Calculated properties

When KMgTiCl₆ (C2/c) (temp. 300 K) is calculated with r2SCAN+U+rVV10, the median mean free path Λ of thermal energy carriers is 5.6 nm, the thermal-conductivity-weighted median phonon group velocity is 2.0 km/s and the median relaxation time of heat-carrying phonons is 2.9 ps.
When Li2NiO3 (C2/m) (at 600 K) is calculated with r2SCAN+U, the median mean free path Λ of thermal energy carriers is 9.0 nm, the thermal-conductivity-weighted median phonon group velocity is 4.7 km/s and the median relaxation time of heat-carrying phonons is 1.8 ps.
We ran r2SCAN+rVV10 on CdSbP (C2) (temp. 600 K) and found that its median mean free path Λ of thermal energy carriers is 27 nm, its thermal-conductivity-weighted median phonon group velocity is 1.9 km/s and its median relaxation time of heat-carrying phonons is 12 ps.
When Rb4La3YS8 (R-3m) (at 300 K) is calculated with r2SCAN+rVV10, the median mean free path Λ of thermal energy carriers is 34 nm, the thermal-conductivity-weighted median phonon group velocity is 2.2 km/s and the median relaxation time of heat-carrying phonons is 14 ps.